{"formula": "LaHPo", "sg": "P-6m2", "case": "La vacancy", "xc": "r2SCAN with HSE06 band edges", "(2+/1+) level relative to the valence band maximum [eV]": 0.21, "(2+/1+) level's depth below the conduction band minimum [eV]": 2.02, "(1+/1−) level relative to the valence band maximum [eV]": 0.47, "(1+/1−) level's depth below the conduction band minimum [eV]": 1.76, "(1−/3−) level relative to the valence band maximum [eV]": 1.73, "(1−/3−) level's depth below the conduction band minimum [eV]": 0.51}
{"formula": "wurtzite GaN", "sg": "P63mc", "case": "Li on Ga's site next to Li on Ga's site", "xc": "DFT-HSE06", "remark": "Li_Ga–Li_Ga(-4) may not be converged", "(3−/4−) level relative to the valence band maximum [eV]": 2.85, "(3−/4−) level's depth below the conduction band minimum [eV]": 0.35}
{"formula": "hafnium zirconate (HfZrO4)", "sg": "#7", "case": "Sr–W defect pair (Sr_Hf–W_Hf), modeled as an ordered alloy", "xc": "DFT-HSE06", "remark": "some electrons of Sr_Hf–W_Hf(-5) may be the host's own; Sr_Hf–W_Hf(-5) may not be converged", "(3−/5−) level relative to the valence band maximum [eV]": 5.18, "(3−/5−) level's depth below the conduction band minimum [eV]": 0.41}
{"formula": "skippenite (Bi2TeSe2)", "sg": "R-3m", "case": "F on Te's site", "xc": "DD-RSH-CAM", "(1+/1−) level relative to the valence band maximum [eV]": 0.84, "(1+/1−) level's depth below the conduction band minimum [eV]": 0.24}
{"formula": "4H-SiC", "sg": "P63mc", "case": "Mg on Si's site next to interstitial C", "xc": "DFT-HSE06", "remark": "Mg_Si–C_i can rearrange into a lower defect", "(1+/0) level relative to the valence band maximum [eV]": 0.93, "(1+/0) level's depth below the conduction band minimum [eV]": 2.21, "(0/1−) level relative to the valence band maximum [eV]": 1.87, "(0/1−) level's depth below the conduction band minimum [eV]": 1.27, "(1−/2−) level relative to the valence band maximum [eV]": 2.51, "(1−/2−) level's depth below the conduction band minimum [eV]": 0.63}
{"formula": "lithium tetrafluoroaurate (LiAuF4)", "sg": "#15", "case": "antisite Li on the Au sublattice (Li_Au)", "xc": "DD-RSH-CAM", "remark": "further charges may be stable", "(0/1−) level relative to the valence band maximum [eV]": 4.17, "(0/1−) level's depth below the conduction band minimum [eV]": 3.86, "(1−/2−) level relative to the valence band maximum [eV]": 4.71, "(1−/2−) level's depth below the conduction band minimum [eV]": 3.32}
{"formula": "monoclinic hafnium(IV) oxide", "sg": "#14", "case": "Al–Li defect pair (Al_Hf–Li_i)", "xc": "DFT-HSE06", "remark": "some electrons of Al_Hf–Li_i(-1) may be the host's own", "(0/1−) level relative to the valence band maximum [eV]": 5.66, "(0/1−) level's depth below the conduction band minimum [eV]": 0.02}
{"formula": "BaCuSeF", "sg": "#129", "case": "vacant Cu site (Va_Cu)", "xc": "DFT-HSE06", "(0/1−) level relative to the valence band maximum [eV]": 0.10, "(0/1−) level's depth below the conduction band minimum [eV]": 2.45}